First-principles data

formula; space group; system; method; remark; result; experimental value
D022 tantalum trialuminide; I4/mmm, tetragonal; (100) in-plane biaxial strain of -1.5%; HSE; -; computed Eg 0.0 eV; unstrained TaAl3 (I4/mmm): band gap 0 eV (metallic, no gap)
HfMnSr2S5; Cmc2_1, orthorhombic; -; r²SCAN; -; "computed direct-gap volume deformation potential aV 4.60 eV; d(log moment)/d(log volume) 0.12; K 41.7 GPa"; -
Ga4Pt3TiLa2; P-4m2, tetragonal; -; r²SCAN; -; ρλ along the worst axis 21.1 ×10⁻¹⁶ Ω m²; -
SbP3O9; Cc, monoclinic; -; r²SCAN; -; "oxygen 2p occupation number per atom 5.0; VBM-referenced center of mass of the occupied O 2p partial DOS -3.53 eV"; -
HfNiPt6; P4/mmm; -; r²SCAN; -; formation energy from the elements -0.6 eV/atom; -
NiRh4; I4/mmm, tetragonal; (101) surface plane, 7.9 Å thin film; HSE; doubtful: it includes the strain energy of another functional's geometry; surface energy σ 2.5 J/m2; -
Ga2CuAsSe2; I-4m2, tetragonal; substitutional Dy on the Cu site, at the chemical potential limit most favorable to the defect; r²SCAN with HSE06 band edges; further charges may be stable; "charge-state +2 formation energy (EF at the VB maximum) 1.33 eV; charge-state +1 formation energy (EF at the VB maximum) 2.18 eV; charge-state 0 formation energy (EF at the VB maximum) 3.05 eV"; -
AlGaZnTe4; I-4, tetragonal; -; r²SCAN+rVV10; -; "zinc 3d occupation number per atom 10; VBM-referenced center of mass of the occupied Zn 3d partial DOS -6.85 eV; gallium 4s occupation number per atom 1.2; VBM-referenced center of mass of the occupied Ga 4s partial DOS -6.95 eV; gallium 4p occupation number per atom 1.9; aluminum 3p occupation number per atom 1.8"; -
BiAlSe3; R3m; -; rVV10; -; minimum optical phonon frequency ω_min at the Γ point (imaginary modes negative) 45.30 1/cm; -
C11H12CoN2O4; P-1; -; r²SCAN+rVV10 shifted to the HSE06 gap; -; "direct optical absorption onset E_onset at 1 μm⁻¹ 4.54 eV; computed offset of the absorption onset above the band gap 0.07 eV; direct optical absorption onset E_onset at 10 μm⁻¹ 6.07 eV; linear absorption coefficient (direct transitions, 589 nm) 0.00 per μm; ideal solar cell efficiency for a 0.5 μm thick absorber with direct absorption only 0.0 %"; -
chromium hexafluoride; R-3, rhombohedral; -; DFT-LDA; -; minimum optical phonon frequency ω_min at the Γ point (imaginary modes negative) 105.5 1/cm; -
ordered KLiTe0.25Se0.75; Pm, monoclinic; -; PET-OMAD-S (machine-learned potential); -; "aggregate shear-wave velocity VS 2.175 km s⁻¹; Debye temperature (elastic) 247.7 K"; -
CsGeI3; R3m; -; r²SCAN+rVV10; -; "mean Bader effective charge QB of Cs 0.85 e; mean Bader effective charge QB of Ge 0.70 e; mean Bader effective charge QB of I -0.52 e"; -
CeRbTeS; R3m, rhombohedral; -; r²SCAN+rVV10; -; average volume per atom 34 Å3/atom; -
Mn2GaBi3; P-4m2; -; PET-OMat-S (machine-learned potential); -; bulk elastic modulus 59 GPa; -
nickel hexachlorostannate; P-31c, trigonal; -; r²SCAN+U+rVV10; -; formation energy from the elements -1.1 eV/atom; -
SrLaZn2Si2; P-3m1; -; HISS; -; computed Eg 0.0 eV; -
ScSeS; P-1, triclinic; -; r²SCAN with spin–orbit coupling; -; "intrinsic Seebeck coefficient along the direction of highest electrical conductivity at 900 K -88 μV K⁻¹; intrinsic thermopower along the second most conductive direction at 900 K 723 μV K⁻¹; intrinsic Seebeck coefficient along the least conductive principal axis at 900 K 128 μV K⁻¹"; -
Zr3Ir2Pd; Cmmm; -; r²SCAN; -; ρλ along the worst axis 14.9 ×10⁻¹⁶ Ω m²; -
MgTi3N; Pm-3m; -; r²SCAN+DMFT at 600 K with a fixed double counting; -; share of the density of states projected onto magnetic ions at the poorer gap edge in dynamical mean-field theory (0 if there is no gap or a wide band sets it) 0.00 %; -
Sc6Ru5Sb; Immm; -; r²SCAN; -; "L* value 73; CIE a* 2; CIE b* 3; metric chroma C*ab 3"; -
monoclinic HfO2; P21/c; Nb on Hf's site next to interstitial N; HSE; "Nb_Hf–N_i(-2) can rearrange into a lower defect; Nb_Hf–N_i can rearrange into a lower defect"; "metastable charge-state transition level (−1/−2) referenced to the VBM 2.79 eV; metastable charge-state transition level (−1/−2) under the CBM 2.89 eV"; -
InPtEu; Pnma, orthorhombic; -; r²SCAN; -; "mean Bader effective charge QB of Eu 1.33 e; mean Bader effective charge QB of Pt -1.57 e; mean Bader effective charge QB of In 0.24 e"; -
Bi2HgK2Cs2; R-3m, rhombohedral; -; HSE; -; computed Eg 1.0 eV; -